Computed values

hybrid DFT (HSE06) predicts that holes trapped by the film itself in amorphous Nb2O5 (remark: this method failed its lab check; a learned potential made the glass) has a std. dev. of the +2/+1 charge transition level (above VBM, over sites) of 0.24 eV, a std. dev. of the +1/0 charge transition level (above VBM, over sites) of 0.15 eV and a std. dev. of the +2/0 charge transition level (above VBM, over sites) of 0.14 eV.
hybrid DFT (HSE06) gives Zn on Si's site in amorphous Si3N4 (remark: this method failed its lab check in oxides; a learned potential made the glass) a std. dev. of the -1/-2 charge transition level (above VBM, over sites) of 0.29 eV.
hybrid DFT (HSE06) predicts that H in an interstitial position (H_i) in non-crystalline ZrSiO4 (remark: this method failed its lab check; a learned potential made the glass; the carrier often lies away from the defect) has a std. dev. of the +1/0 charge transition level (above VBM, over sites) of 0.23 eV and a std. dev. of the 0/-1 charge transition level (above VBM, over sites) of 0.21 eV.
hybrid DFT (HSE06) gives a Ni-for-Te substitution (Ni_Te) in non-crystalline TeO2 (remark: this method failed its lab check; a learned potential made the glass; the carrier often lies away from the defect) a std. dev. of the +1/0 charge transition level (above VBM, over sites) of 0.36 eV, a std. dev. of the 0/-1 charge transition level (above VBM, over sites) of 0.48 eV, a std. dev. of the -2/-3 charge transition level (above VBM, over sites) of 0.30 eV and a std. dev. of the 0/-2 charge transition level (above VBM, over sites) of 0.16 eV.